antifluorite Mg2Ge (Fm-3m), light: 638, lifetime: 1, gap: G0W0, bands: semilocal | G0W0@r2SCAN, with r2SCAN's spin-orbit correction | theoretical band gap E_g in the photovoltaic cell 0.69 eV [measured: band gap = 0.54 eV (antifluorite, 298 K, indirect)]